First-principles data

- bixbyite In2O3 (Ia-3): r²SCAN phonon free energy at 50 K 61 meV atom⁻¹, phonon free energy at 100 K 59 meV atom⁻¹, phonon free energy at 200 K 50 meV atom⁻¹, phonon free energy at 298 K 33 meV atom⁻¹, phonon free energy at 600 K -58 meV atom⁻¹, phonon free energy at 1000 K -233 meV atom⁻¹
- KBC4N4 (I41/a): r²SCAN phonon free energy at 50 K 110 meV atom⁻¹, phonon free energy at 100 K 107 meV atom⁻¹, phonon free energy at 200 K 94 meV atom⁻¹, phonon free energy at 298 K 73 meV atom⁻¹, phonon free energy at 600 K -21 meV atom⁻¹, phonon free energy at 1000 K -195 meV atom⁻¹
- ZnInGaO4 (R3m): r²SCAN phonon free energy at 50 K 64 meV atom⁻¹, phonon free energy at 100 K 63 meV atom⁻¹, phonon free energy at 200 K 54 meV atom⁻¹, phonon free energy at 298 K 37 meV atom⁻¹, phonon free energy at 600 K -49 meV atom⁻¹, phonon free energy at 1000 K -220 meV atom⁻¹
- CsCl-type LaIn: r²SCAN phonon free energy at 50 K 14 meV atom⁻¹, phonon free energy at 100 K 4 meV atom⁻¹, phonon free energy at 200 K -30 meV atom⁻¹, phonon free energy at 298 K -76 meV atom⁻¹, phonon free energy at 600 K -263 meV atom⁻¹, phonon free energy at 1000 K -571 meV atom⁻¹
- BaRh2P2 (I4/mmm, #139): r²SCAN phonon free energy at 50 K 36 meV atom⁻¹, phonon free energy at 100 K 32 meV atom⁻¹, phonon free energy at 200 K 14 meV atom⁻¹, phonon free energy at 298 K -14 meV atom⁻¹, phonon free energy at 600 K -143 meV atom⁻¹, phonon free energy at 1000 K -372 meV atom⁻¹
- CdIn4Sb4Se (R3m, #160): r²SCAN+rVV10 phonon free energy at 50 K 20 meV atom⁻¹, phonon free energy at 100 K 12 meV atom⁻¹, phonon free energy at 200 K -17 meV atom⁻¹, phonon free energy at 298 K -57 meV atom⁻¹, phonon free energy at 600 K -226 meV atom⁻¹, phonon free energy at 1000 K -509 meV atom⁻¹
- Rb2AgPS4 (P-1, #2): r²SCAN+rVV10 phonon free energy at 50 K 35 meV atom⁻¹, phonon free energy at 100 K 29 meV atom⁻¹, phonon free energy at 200 K 5 meV atom⁻¹, phonon free energy at 298 K -28 meV atom⁻¹, phonon free energy at 600 K -172 meV atom⁻¹, phonon free energy at 1000 K -421 meV atom⁻¹
- RbMnAs (P4/nmm): r²SCAN+rVV10 phonon free energy at 50 K 23 meV atom⁻¹, phonon free energy at 100 K 18 meV atom⁻¹, phonon free energy at 200 K -7 meV atom⁻¹, phonon free energy at 298 K -42 meV atom⁻¹, phonon free energy at 600 K -196 meV atom⁻¹, phonon free energy at 1000 K -459 meV atom⁻¹